AgCd2AlTe4 (space group I-42m, #121)
functional: r²SCAN
cell volume V (16 atoms): 526.7 Å³

Rb2Ag(BF4)F2 (space group P1)
functional: r²SCAN
volume of the unit cell (Z = 1): 170.5 Å³

ZrZnSb2 (space group P4/mmm, #123)
functional: r²SCAN
unit cell volume: 87.52 Å³
number of atoms in the cell: 4
volume per atom: 21.88 Å³

La2Pd2Bi (space group P4/mbm)
functional: PET-MAD-S 1.6 (machine-learned potential)
unit cell volume: 255.5 Å³
number of atoms in the cell: 10

CdSnSe (space group P3m1, #156)
functional: PBEsol
cell volume V: 74.60 Å³
number of atoms in the cell: 3

Tl2Ti2AsPSe10 (space group Cm, #8)
functional: AM05
conventional cell volume: 929.9 Å³
number of formula units Z: 2

In2GaAs3 (space group P-4m2)
functional: PBEsol
volume of the conventional unit cell: 315.5 Å³
number of formula units Z: 2
volume per atom: 26.29 Å³

matlockite-type BaFBr
functional: PBEsol
volume of the unit cell: 146.5 Å³
number of formula units Z: 2